Calculated properties

* Ra2LuReO6 (space group Fm-3m): DFT-r2SCAN energy above the convex hull 0.0 meV/atom, atomization energy per atom 6.04 eV/atom, total density of states (TDOS) at E_F 0.43 per eV per atom, bare Sommerfeld coefficient 10.2 mJ/(mol K²), mass density 10.19 g/cc, energy of formation including the spin-orbit interaction -2.846 eV/atom
* Mg4RhAg (space group P4/mmm), at 4.5 GPa: PBEsol+DMFT electronic specific heat coefficient 3.996 mJ/(mol K²)
* WMoIrAg (space group Pmma): PBEsol+DMFT electronic specific heat coefficient 6.448 mJ/(mol K²)
* TmPtGe (space group Pnma): DFT-r2SCAN (remark: 4f levels left out) energy above the convex hull 0.0 meV/atom, total density of states (TDOS) at E_F 0.36 per eV per atom, bare Sommerfeld coefficient 2.58 mJ/(mol K²), mass density 12.93 g/cc, energy of formation including the spin-orbit interaction -1.224 eV/atom